DFT results

crystal; symmetry; theory; result; measured
F₆FrMgNi; #74; r2SCAN+U; magnitude of the Ni spin magnetic moment with spin-orbit coupling 0.90 μ_B; -
CoPS (cobalt phosphosulfide); #198; HSE06; "calculated minimum vertical gap between the valence and conduction bands 2.46 eV; calculated band gap including spin-orbit coupling 2.07 eV"; CoPS (pyrite-type derivative, tetragonal): band gap 0.4 eV (298 K)
Ge₂MnSe₄; #166; r2SCAN+U+rVV10; cell volume per atom 21.8 Å³ per atom; -
Li2Ge3I8; C2/m; r2SCAN+rVV10; enthalpy of formation -0.62 eV per atom; -